Simulation summary

crystal  symmetry  functional  result
YNiCu2Zn  Imm2  r²SCAN  energy above the hull (EAH) 81 meV per atom; energy of cohesion 3.84 eV/atom; density of states at the Fermi energy 0.52 per eV per atom; bare Sommerfeld coefficient 6.15 mJ/(mol K²); crystal density 7.21 g/cc
RbScInTe3  P21/m  r²SCAN+rVV10  energy above the hull (EAH) 60 meV per atom; energy of cohesion 3.61 eV/atom; density of states at the Fermi energy 0.34 per eV per atom; bare Sommerfeld coefficient 4.80 mJ/(mol K²); crystal density 5.00 g/cc; energy of formation including the spin-orbit interaction -1.072 eV/atom
LaPtSi  I41md  r²SCAN  energy above the hull (EAH) 0.0 meV per atom; energy of cohesion 6.01 eV/atom; density of states at the Fermi energy 0.63 per eV per atom; bare Sommerfeld coefficient 4.44 mJ/(mol K²); crystal density 9.02 g/cc; energy of formation including the spin-orbit interaction -1.241 eV/atom
Cs2Rb(CO3)2  C2/m  r²SCAN  energy above the hull (EAH) 19 meV per atom; energy of cohesion 4.85 eV/atom; density of states at the Fermi energy 0.90 per eV per atom; bare Sommerfeld coefficient 23.3 mJ/(mol K²); crystal density 3.68 g/cc
YbZn2  Imma  r²SCAN  energy above the hull (EAH) 0.0 meV per atom; energy of cohesion 2.04 eV/atom; density of states at the Fermi energy 0.85 per eV per atom; bare Sommerfeld coefficient 6.03 mJ/(mol K²); crystal density 8.58 g/cc; energy of formation including the spin-orbit interaction -0.400 eV/atom
Sc3Rh2Pt  P4/mmm  r²SCAN  energy above the hull (EAH) 13 meV per atom; energy of cohesion 5.92 eV/atom; density of states at the Fermi energy 0.50 per eV per atom; bare Sommerfeld coefficient 7.02 mJ/(mol K²); crystal density 8.75 g/cc; energy of formation including the spin-orbit interaction -1.134 eV/atom
FePt3Sb8  P2/m  r²SCAN  energy above the hull (EAH) 32 meV per atom; energy of cohesion 3.87 eV/atom; density of states at the Fermi energy 0.21 per eV per atom; bare Sommerfeld coefficient 5.9 mJ/(mol K²); crystal density 9.64 g/cc; energy of formation including the spin-orbit interaction -0.359 eV/atom
Y3ReB7  Cmcm  r²SCAN  energy above the hull (EAH) 0.0 meV per atom; energy of cohesion 6.42 eV/atom; density of states at the Fermi energy 0.30 per eV per atom; bare Sommerfeld coefficient 7.7 mJ/(mol K²); crystal density 6.70 g/cc; energy of formation including the spin-orbit interaction -0.662 eV/atom
Sc2MnIr5B2  P4/mbm  r²SCAN  energy above the hull (EAH) 0.0 meV per atom; energy of cohesion 6.79 eV/atom; density of states at the Fermi energy 0.28 per eV per atom; bare Sommerfeld coefficient 6.6 mJ/(mol K²); crystal density 13.97 g/cc; energy of formation including the spin-orbit interaction -0.842 eV/atom
Fe6RhIr3  P21/m  r²SCAN  energy above the hull (EAH) 17 meV per atom; energy of cohesion 5.66 eV/atom; density of states at the Fermi energy 0.44 per eV per atom; bare Sommerfeld coefficient 10.3 mJ/(mol K²); crystal density 12.74 g/cc; energy of formation including the spin-orbit interaction -0.173 eV/atom
Zn(NH3)2Cl  C2/c  r²SCAN+rVV10  energy above the hull (EAH) 70 meV per atom; energy of cohesion 3.16 eV/atom; density of states at the Fermi energy 0.04 per eV per atom; bare Sommerfeld coefficient 0.8 mJ/(mol K²); crystal density 1.91 g/cc
ordered Hf0.25Zr0.75Sb0.5P0.5  P3m1  r²SCAN  energy above the hull (EAH) 0.0 meV per atom; energy of cohesion 5.66 eV/atom; density of states at the Fermi energy 0.24 per eV per atom; bare Sommerfeld coefficient 1.12 mJ/(mol K²); crystal density 7.45 g/cc; energy of formation including the spin-orbit interaction -1.245 eV/atom